{"compound": "NbTa12O33 (110)", "space_group": "C2, No. 5", "system": "O termination above half a layer of O and O", "method": "r²SCAN", "work function φ [eV]": 7.18}
{"compound": "GdSI", "system": "point defect P_S in a sheet, 1 in 12", "method": "GGA-PBEsol", "work function φ [eV]": 6.12}
{"compound": "GdCoSi", "space_group": "P4/nmm", "system": "(103) surface, ending in Gd0.5Si0.5 (out of GdCoSi) over 0.5 Co (out of GdCoSi), GdCo0.5Si (out of GdCoSi), Gd0.5CoSi0.5 (out of GdCoSi) and GdCoSi", "method": "r²SCAN", "work function φ [eV]": 3.29}
{"compound": "CrB-type GaLa (001)", "system": "GaLa termination above GaLa", "method": "r²SCAN", "work function φ [eV]": 2.81}
{"compound": "Rh4CuAl5", "space_group": "P4/mmm", "system": "(110) surface, 8.4 Å film", "method": "optB88-vdW", "work function φ [eV]": 4.72}
{"compound": "ZnPdPr (10-10)", "space_group": "P-62m, No. 189", "system": "ZnPdPr termination above Zn", "method": "r²SCAN", "work function φ [eV]": 3.03}
{"compound": "Fe2HoGe2 (001)", "space_group": "I4/mmm, No. 139", "system": "Ge termination above 2 Fe", "method": "r²SCAN", "work function φ [eV]": 4.60}
{"compound": "TaNb2", "system": "(001) film, about 10 Å thick", "method": "GGA-PBEsol", "work function φ [eV]": 3.74}
{"compound": "SnGaPdIrSr (001)", "space_group": "P4/nmm, No. 129", "system": "half a layer of Sr termination above Sn", "method": "r²SCAN", "work function φ [eV]": 2.51}
{"compound": "In2PdCa (112)", "space_group": "Cmcm, No. 63", "method": "r²SCAN", "work function φ [eV]": 3.88}
{"compound": "AlB2-type MgB2 (10-11)", "system": "6.3 Å film", "method": "HSEsol", "work function φ [eV]": 3.72}
{"compound": "SrCa2LaIr", "space_group": "P4/mmm", "system": "(100) surface, ending in CaLaIr over SrCa", "method": "r²SCAN", "work function φ [eV]": 2.80}